Simulation summary

[rMS-RPBEl] Y3Tl3ZrTe8 (R-3m): unit-cell volume (hexagonal axes, Z = 3) = 1657 Å³
[PBEsol] Au2CrInO4 (C2/m) (remark: not the ground state): unit cell volume (Z = 2) = 209.6 Å³
[HSE12s] cubic BaMoO3: volume of the conventional unit cell = 64.02 Å³, number of formula units Z = 1
[LDA] Cs2Ge2Cl3Br3 (P-4m2): cell volume V = 293.3 Å³, number of formula units Z = 1, volume per atom = 29.33 Å³
[r2SCAN+rVV10] monoclinic FrTlY2Te4 (No. 10): volume of the conventional unit cell = 301.0 Å³, number of atoms in the cell = 8, volume per atom = 37.63 Å³
[r2SCAN] HfZrO4 (No. 115): volume of the conventional unit cell (6 atoms) = 67.18 Å³, volume per atom = 11.20 Å³
[r2SCAN+D3(BJ)] trigonal AsS (No. 164): cell volume (12 atoms) = 249.4 Å³
[vdW-DF3-opt2] cubic GeTe (Fm-3m): volume of the unit cell (Z = 4) = 213.0 Å³, volume per atom = 26.63 Å³
[HSE06] orthorhombic Pb4SSeTe2 (No. 47): conventional cell volume = 252.2 Å³, number of formula units Z = 1
[r2SCAN] cubic ScPt2In (No. 225): unit cell volume = 280.7 Å³, number of atoms in the cell = 16
[HSE06] V2CuGa (Pmmm): conventional cell volume (4 atoms) = 52.12 Å³, volume per atom = 13.03 Å³
[r2SCAN] monoclinic Cu2O2Cl (No. 11): cell volume = 156.6 Å³, number of atoms in the cell = 10
[r2SCAN+rVV10] cubic AuBiSb (No. 198): unit cell volume = 316.4 Å³, number of atoms in the cell = 12
[PBEsol] orthorhombic TiZr3Pt4 (No. 47): cell volume V = 140.7 Å³, number of formula units Z = 1
[r2SCAN] ZnInAlS4 (I-4): unit cell volume (Z = 2) = 317.9 Å³
[r2SCAN] half-Heusler GdNiSb: unit cell volume (Z = 4) = 259.0 Å³, volume per atom = 21.58 Å³